Simulation summary

Within HSE06 with spin–orbit coupling, CB electrons in Sr(OH)2·H2O in #26 is found to have a Seebeck coefficient α for a doping density of 1e+18/cm³ at 900 K of -546 uV/K, a Seebeck coefficient α for a doping density of 1e+19/cm³ at 900 K of -349 uV/K and a Seebeck coefficient α for a doping density of 1e+20/cm³ at 900 K of -166 uV/K.
Within HSE06 hybrid DFT, Si on Al's site in amorphous MgAl2O4 (mean over sites) (remark: this method missed its lab check; a learned potential made the glass) is found to have a -1 → 0 charge transition level above the valence band top, atoms fixed in the relaxed structure of charge state -1 of 1.63 eV and a vertical defect level below E_c, charge state -1 to 0 of 3.54 eV.
Ba2Pd7ZnP3 in I-4m2 was studied in r2SCAN meta-GGA, where its real part of the relative permittivity at 633 nm equals 0.91 and its absorptive part ε_2 of the complex permittivity for 633 nm light equals 15.
A neutral Hf antisite on the Pt site (site 3 of 4) in Hf2Pt9Bi in #123 (24-atom supercell) was studied in DFT (PBEsol), where its density of states within about 0.4 eV of the Fermi energy equals 0.488 states/eV per atom.
Zr on the Y site in YAB (YAB) in #155 (Δμ at the growth limit of lowest defect ΔH_f) was studied in r2SCAN with HSE06 band edges, where its formation energy in the +1 charge state with the Fermi level at the valence band maximum equals -3.22 eV, its formation energy in the 0 charge state with the Fermi level at the valence band maximum equals 1.52 eV, its formation energy in the -1 charge state with the Fermi level at the valence band maximum equals 7.98 eV, its formation energy in the -2 charge state with the Fermi level at the valence band maximum equals 14.50 eV and its formation energy in the -3 charge state with the Fermi level at the valence band maximum equals 21.71 eV.
In2GaSb3 in #156 was studied in PET-MAD-S 1.6+D3(BJ) (machine-learned potential) (remark: without LO-TO splitting), where its maximum zone-center phonon frequency (no LO-TO splitting) equals 212 cm⁻¹.
BaTiTeO6 in P312 was studied in r2SCAN meta-GGA, where its ΔE_f equals -2.45 eV/atom.
Within r2SCAN+D3(BJ), NSe2O in #2 (remark: without LO-TO splitting) is found to have a maximum zone-center phonon frequency (no LO-TO splitting) of 858 cm⁻¹.
Ca2HfRuO6 in #14 was studied in r2SCAN meta-GGA, where its Ca-3d N(E_F) per eV per Ca atom equals 0.007, its Hf-5d N(E_F) per eV per Hf atom equals 0.023, its Ru-4d N(E_F) per eV per Ru atom equals 0.53 and its O-2p N(E_F) per eV per O atom equals 0.039.
A Rb antisite on the Ba site in RbBaScSi3O9 in #14 was studied in r2SCAN with HSE06 band edges (remark: further charges may be stable), where its unpaired electron number in the q = 0 state equals 1 and its unpaired electron number in the q = -1 state equals 0.00.
RbV(SO4)2 in R-3 (at 300 K) was studied in r2SCAN+U, where its median speed of heat-carrying phonons along the highest-κ direction equals 2.1 km s⁻¹ and its τ_median of heat carriers along the axis of largest κ equals 2.0 ps.
Within HLE16, Na2PtI6 in R-3 (+3% uniaxial strain along [11-20]) is found to have a calculated band gap of 0.98 eV.
Within r2SCAN meta-GGA, Zr6Al2O in #225 is found to have a theoretical density of 5.92 g/cm³, a decomposition energy (negative if stable) of 73 meV/atom, an atomization energy per atom of 5.78 eV/atom and a total DOS at the Fermi energy of 0.16 per eV per atom.
K3V2MoO8 in #164 was studied in r2SCAN+U shifted to the HSE06 gap, where its calculated absorption onset relative to the band gap equals 0.25 eV, its photon energy at which the direct absorption coefficient reaches 10 μm⁻¹ equals 2.52 eV, its direct absorption coefficient at 589 nm equals 0.00 per μm and its ideal solar cell efficiency for a 0.5 μm thick absorber with direct absorption only equals 13.0 %.
Tl2Sc2SnS6 in C2/m was studied in r2SCAN+rVV10, where its average Bader volume of Tl equals 30.2 Å3, its average Bader volume of Sc equals 10.1 Å3, its average Bader volume of Sn equals 14.4 Å3 and its average Bader volume of S equals 28.7 Å3.
Within r2SCAN meta-GGA, the 193Ir Mössbauer parameters of Co2IrSi in #216 is found to have an Ir isomer shift relative to Ir metal of 0.41 mm/s.
Zr5Si2Te in #140 was studied in r2SCAN meta-GGA, where its average Bader volume of Zr equals 17.2 Å3, its average Bader volume of Si equals 22.1 Å3 and its average Bader volume of Te equals 30.4 Å3.
zinc tungstate (ZnWO4) in #88 was studied in r2SCAN meta-GGA, where its min. optical phonon freq. at Γ (imag. as negative) equals -75.54 cm⁻¹, its average high-frequency dielectric constant equals 4.653, its orientationally averaged refractive index in the long-wavelength limit equals 2.157 and its n_e − n_o equals -0.135. In experiments on ZnWO4 (P2/c), the refractive index is 2.19 (single crystal, at 633 nm).
RbNaBeBr4 in #11 was studied in r2SCAN+rVV10, where its mean net atomic charge of Rb from Bader analysis equals 0.86 e, its mean net atomic charge of Na from Bader analysis equals 0.89 e, its mean net atomic charge of Be from Bader analysis equals 1.69 e and its mean net atomic charge of Br from Bader analysis equals -0.86 e.
C18H15Cl6NO5 in P1 was studied in r2SCAN+rVV10, where its nitrogen 2p occupation number per atom equals 3.7, its occupied N 2p band centre relative to the VBM equals -5.58 eV, its chlorine 3p occupation number per atom equals 5.0 and its occupied Cl 3p band centre relative to the VBM equals -3.71 eV.
A (010) film of TaWMo2 (about 9 Å thick (on the ordered crystal's own axes), with Ti for the outermost Mo) was studied in HSE06 hybrid DFT, where its density of states within about 0.2 eV of the Fermi energy equals 0.809 states/eV per atom.
MnTaMoO6 in #102 (at a temperature of 600 K) was studied in r2SCAN+U, where its ω at 50% κ_ph accumulation equals 67 cm⁻¹ and its ω at 90% κ_ph accumulation equals 242 cm⁻¹.
VWO4 in #31 (2/2 superlattice) was studied in r2SCAN meta-GGA, where its calculated band gap equals 0.00 eV.
A pair made of C on the O site and Ga on the Si site in low quartz (silica) was studied in PBE0 (remark: C_O–Ga_Si(+1) has rearranged away from the named sites; C_O–Ga_Si can rearrange into a lower defect), where its binding energy (energy cost of separating the pair) for C_{O} (q = +2) + Ga_{Si} (q = -1) -> (C_{O}-Ga_{Si}) (q = +1) equals 4.38 eV.
Hole carriers in lanthanum dititanate pyrochlore was studied in r2SCAN with spin–orbit coupling, where its Seebeck coefficient α for a doping density of 1e+18/cm³ at 600 K equals 767 uV/K, its Seebeck coefficient α for a doping density of 1e+19/cm³ at 600 K equals 569 uV/K, its Seebeck coefficient α for a doping density of 1e+20/cm³ at 600 K equals 373 uV/K and its Seebeck coefficient α for a doping density of 1e+21/cm³ at 600 K equals 186 uV/K.
LuFe2O4 in Pm was studied in r2SCAN+U, where its ratio of bulk modulus to shear modulus equals 2.26, its longitudinal acoustic velocity equals 5.95 km s⁻¹, its shear wave velocity equals 3.14 km s⁻¹, its Debye sound velocity v_D equals 3.51 km s⁻¹, its Debye characteristic temperature equals 468 K and its minimum lattice thermal conductivity κ_min equals 1.4 W m⁻¹ K⁻¹.
Within HSE06 hybrid DFT, Ba(NH3)2(BH4)2 in Pnc2 is found to have a calculated band gap of 6.96 eV.
Within r2SCAN+rVV10 shifted to the HSE06 gap, Ca3PbCl8 in #166 is found to have a long-wavelength refractive index of 1.78, an ε_inf of 3.18, a RI at 589 nm of 1.82, a long-wavelength birefringence of 0.068, a Δn at 589 nm of 0.073 and a V_d of 32.
Ag6ZnSb in P-1 was studied in r2SCAN meta-GGA, where its calculated band gap including spin-orbit coupling equals 0.00 eV.
Within r2SCAN+U, RbK2MoO4 in #42 is found to have a DOS effective mass m_d* of the conduction band of 3.9 mₑ, an effective DOS N_c (T = 300 K) of 1.9e+20 cm^-3, a gap to the next-higher conduction band in the same spin channel of 0.08 eV, a hole effective mass m_h* of 13 mₑ, a valence-band density-of-states effective mass of 14 mₑ and a valence-band effective DOS at 300 K of 1.3e+21 cm^-3.
Within r2SCAN+rVV10, P-4m2 AlGaAs2(100) [zincblende (110)] with a F-43m SiGe(110) overlayer, coincidence cell 3 is found to have a work of separation of 1.65 J/m², a closest atomic contact across the interface of 2.40 Å and an interface dipole of 0.30 eV.
Y3BiO3 in #223 was studied in r2SCAN meta-GGA, where its total magnetic moment per atom equals 0.00 Bohr magnetons per atom.